Simulation summary

crystal, symmetry, case, method, remark, result
(100)-oriented Ru1 V4 W1 surface, "Cmmm, #65", 6.3 Å thick film, optB88-vdW, -, vacuum work function 4.9 eV
ordered Zr0.5Ti0.5Nb2, "P2/m, #10", -, r²SCAN, -, volume-normalized absorption cross section of a small nanosphere in water (400–700 nm) 15 μm²/μm³; volume-normalized absorption cross section of a small nanosphere in water (700–1350 nm) 3.3 μm²/μm³
MgMnIr2, P4/mmm, -, r²SCAN, -, EFG tensor eigenvalue V_zz for Mn 0.64 ×10²¹ V/m²; Mn quadrupolar asymmetry parameter η_Q 0.40; Mn NQCC (absolute value) 5.11 MHz; position of the highest-frequency peak in the manganese NQR spectrum 1.49 MHz
K2AgSbCl8, P-1, -, r²SCAN+rVV10, -, first-neighbor distance r(Ag–Cl) 2.37 Å; first-neighbor distance r(Sb–Cl) 2.37 Å; first-neighbor distance r(K–Cl) 3.08 Å
SnGe4S4Te, Cm, -, HSE03, doubtful: this method may have relaxed the cell to another structure than the given one, calculated largest energy gap near the Fermi level 0.204 eV; calculated HOMO-LUMO energy gap ΔE_HL 0.204 eV
Sc2ZrGaC, P4/mmm, -, r²SCAN, -, "CIE 1976 lightness 77; redness (a*) 0.00; yellowness (b*) -3; CIE 1976 a,b chroma 3"
Pd1 Rh1 W1, "Cmcm, #63", -, r²SCAN, -, Fermi-level density of states 0.59 per eV per atom
Ga2 Hg1 I6 Li2, "P-1, #2", -, r²SCAN+rVV10, -, formation energy -0.7 eV/atom